CaAu4Sb in F-43m, cubic by GGA-PBEsol => Drude plasma energy (mean over directions) 3.614 eV, resistivity times mean free path, ρλ (mean over directions) 20.56 10⁻¹⁶ Ω m², Poisson's ratio (Hill average) 0.383, longitudinal speed of sound in a polycrystal 3.407 km/s, transverse speed of sound in a polycrystal 1.484 km/s, elastic Debye temperature 183.0 K